Calculated properties

When monoclinic PdBiBa<sub>2</sub>O<sub>6</sub> (#12) is calculated with r2SCAN, the magnitude of the Bi quadrupole coupling constant is 412 MHz and the highest ν<sub>NQR</sub>(Bi) is 68.7 MHz.